Simulation summary

r²SCAN predicts that HfVGa (Imma, orthorhombic) has a size of the spin moment per vanadium atom with spin-orbit interaction included of 1.58 Bohr magnetons and a total m_s (with SOC) of 0.22 μB per formula unit.

r²SCAN predicts that FePd8Pt2 (C2/m, monoclinic) has a size of the spin moment per iron atom with spin-orbit interaction included of 3.61 Bohr magnetons, a size of the spin moment per palladium atom with spin-orbit interaction included of 0.30 Bohr magnetons, a size of the spin moment per platinum atom with spin-orbit interaction included of 0.26 Bohr magnetons and a total m_s (with SOC) of 6.29 μB per formula unit.

r2SCAN+rVV10 predicts that InCrTe3 (P21/m, monoclinic) has a size of the spin moment per chromium atom with spin-orbit interaction included of 3.21 Bohr magnetons and a size of the spin moment per tellurium atom with spin-orbit interaction included of 0.11 Bohr magnetons.

r²SCAN predicts that Pd5Pt4Au (P4/mmm, tetragonal) has a size of the spin moment per palladium atom with spin-orbit interaction included of 0.00 Bohr magnetons, a size of the spin moment per platinum atom with spin-orbit interaction included of 0.00 Bohr magnetons and a total m_s (with SOC) of 0.00 μB per formula unit.

r²SCAN gives HfCo2P2 (I4/mmm, tetragonal) a size of the spin moment per cobalt atom with spin-orbit interaction included of 0.75 Bohr magnetons.

r2SCAN+U gives NaNpF4 (I41/amd, tetragonal) a size of the spin moment per neptunium atom with spin-orbit interaction included of 3.40 Bohr magnetons.

r2SCAN+rVV10 predicts that RbBaPuCl6 (P-31c, trigonal) has a size of the spin moment per plutonium atom with spin-orbit interaction included of 4.55 Bohr magnetons and a total m_s (with SOC) of 4.86 μB per formula unit.

r2SCAN+rVV10 gives Rb4ScPu3S8 (R-3m, rhombohedral) a size of the spin moment per plutonium atom with spin-orbit interaction included of 4.54 Bohr magnetons and a total m_s (with SOC) of 14.54 μB per formula unit.